DFT results

According to r2SCAN, the 189Os Mössbauer spectrum of Lu3 Os1 in Pnma has an Os Mössbauer isomer shift with respect to the ¹⁸⁹Ir source of -2.30 mm/s.